First-principles data

Formula  Space group  Theory  Remark  Energy relative to the rutile structure [meV/atom]
fluorite-type SiO2  Fm-3m  r2SCAN+D4  doubtful: it includes the strain energy of another functional's geometry  1205